DFT results

| Crystal | Symmetry | Theory | Result |
|---|---|---|---|
| ordered Sn0.5Si0.5O2 | #13 | DFT (r2SCAN) | volume of the conventional unit cell 115.4 Å³; number of atoms in the cell 12 |
| rock-salt TiN | #225 | DFT-PBEsol | unit cell volume 74.64 Å³; number of formula units Z 4; volume per atom 9.329 Å³ |
| Ba2Zn4In3Ga | #115 | DFT (r2SCAN) | volume of the conventional unit cell 247.3 Å³; number of formula units Z 1 |
| ZnN6 | C2 | hybrid DFT (HSE06) | volume of the unit cell (28 atoms) 421.7 Å³; volume per atom 15.06 Å³ |
| MgRhZn | #38 | DFT (r2SCAN) | volume of the unit cell (Z = 4) 175.1 Å³ |
| rutile TiO2 | - | PET-OMat-S (machine-learned potential) | unit-cell volume 64.21 Å³; number of atoms in the cell 6; volume per atom 10.70 Å³ |
| Ge3SSeTe | I4mm | DFT-PBEsol | unit cell volume 271.3 Å³; number of atoms in the cell 12 |
| 15R-SiC | R3m | DFT (LDA) | cell volume V (hexagonal axes) 308.0 Å³; number of formula units Z 15 |
| Zr3NbS8 | R-3m | rev-vdW-DF2 | unit cell volume (hexagonal axes) 790.9 Å³; number of atoms in the cell 36 |
| AgBaAs | #187 | optB88-vdW | unit-cell volume (Z = 1) 84.45 Å³ |
| MnRuCo3Ni3 | #38 | DFT-PBEsol | unit cell volume (Z = 2) 174.1 Å³; volume per atom 10.88 Å³ |
| ordered Mg0.25Cd0.75O | #221 | DFT (r2SCAN) | cell volume (8 atoms) 99.81 Å³ |